When NaLiScF₅ [Cmc2₁, No. 36] is calculated with r2SCAN meta-GGA, the magnetic moment is 0.00 μB/formula unit. We ran DFT (PBE) on Ti₂YAl₃O₉ [Cmmm, No. 65] (remark: another spin order may be lower) and found that its magnetic moment is 2.00 μB/formula unit. When La₂Ni₂O₅ [C2/c, No. 15] is calculated with DFT (PBEsol) (remark: other calculations of this phase find no net moment), the net magnetic moment is 1.35 μB/formula unit. When ZrFeSb [P6₃mc, No. 186] is calculated with r²SCAN+SOC (remark: other calculations of this phase find no net moment), the total spin moment per formula unit is 1.34 μB. When LuFeNi2B2 [Cmmm] is calculated with r2SCAN meta-GGA, the net moment per formula unit is 0.00 μB. When Fe₂CoNi₂Ir₇ [Cmm2, No. 35] is calculated with DFT (PBEsol) (remark: another spin order may be lower), the total magnetic moment per formula unit is 4.98 μB. We ran r2SCAN meta-GGA on Mg₃ZrTaN₅ [Cm, No. 8] and found that its total spin moment per formula unit is 0.00 μB. When Ca2MnPtO6 [C2/m] is calculated with r²SCAN+U, the magnetic moment is 0.00 μB per formula unit. We ran r²SCAN+U on NiF3 [R-3] and found that its magnetic moment is 1.0 μB/formula unit. We ran r²SCAN+U on Li2AgUO4 [I4/mmm] and found that its net magnetic moment is 0.00 μB/formula unit. We ran r²SCAN+rVV10 on TlPbBi [P3m1, No. 156] and found that its net magnetic moment is 0.00 μB/formula unit. We ran r²SCAN+U on Cr₄Sb₂O₉ [C2/c, No. 15] and found that its magnetic moment per formula unit is 0.00 μB. When Cs₃W₂Cl₉ [P6₃/mmc, No. 194] is calculated with r²SCAN+U+rVV10, the magnetic moment is 0.00 μB/formula unit. We ran DFT (PBE) on VO₂ [I4₁/amd, No. 141] (remark: another spin order may be lower) and found that its total magnetic moment per formula unit is 1.00 μB. When Fe3GaZn2 [P6/mmm] is calculated with BEEF-vdW (remark: not the ground state), the total magnetic moment is 0.00 μB/formula unit. We ran r²SCAN+U on Mo₁₉O₄₈ [P1, No. 1] (remark: the magnetic order is undecided) and found that its magnetic moment is 2.00 μB/formula unit. We ran r²SCAN+rVV10 on Cs₂AuH₂ [P2₁/m, No. 11] and found that its total magnetic moment per formula unit is 0.00 μB. When NiZrSnO₆ [P4₂nm, No. 102] is calculated with r²SCAN+U+rVV10, the magnetic moment is 0.00 μB per formula unit. We ran r2SCAN meta-GGA on Sc6Mg2O [P-3m1] (remark: the magnetic order is undecided) and found that its net magnetic moment is 2.64 μB per formula unit. When KLaW₂O₈ [I4̄, No. 82] is calculated with HSE06 hybrid DFT, the magnetic moment per formula unit is 0.00 μB. When GdNi₂B₂C [I4/mmm, No. 139] is calculated with DFT (PBEsol), the total spin moment is 7.03 μB/formula unit. We ran r²SCAN+rVV10 on K₂TiF₆ [P3̄m1, No. 164] and found that its total magnetic moment is 0.00 μB per formula unit. When AgBi₂F₁₂ [P1̄, No. 2] is calculated with r²SCAN+rVV10, the total magnetic moment per formula unit is 0.00 μ_B. We ran r2SCAN meta-GGA on MgRh2PtB [P4/mmm] and found that its total magnetic moment per formula unit is 0.4 μB. When V₅Pt [C2/m, No. 12] is calculated with r2SCAN meta-GGA, the magnetic moment per formula unit is 0.00 μB. When Li₃NbO₃ [P2₁/c, No. 14] is calculated with r2SCAN meta-GGA, the total magnetic moment per formula unit is 0.00 μ_B. When MoInO₄ [Cmmm, No. 65] is calculated with r2SCAN meta-GGA, the total magnetic moment is 1.00 μB/formula unit. When SbB₃O₆ [C2, No. 5] is calculated with r2SCAN meta-GGA, the magnetic moment is 0.00 μB per formula unit. When BaCa₂Zn₂ [Cmmm, No. 65] is calculated with r2SCAN meta-GGA, the net magnetic moment is 0.00 μB per formula unit. When Na₅InS₄ [P2₁/m, No. 11] is calculated with r²SCAN+rVV10, the total magnetic moment per formula unit is 0.00 μ_B. When MnS [P6₃mc, No. 186] is calculated with SCAN (remark: not the ground state), the total spin moment per formula unit is 5.0 μB. When YNpSb₂ [P4/mmm, No. 123] is calculated with MS1 (remark: another spin order may be lower), the net magnetic moment is 3.88 μB/formula unit.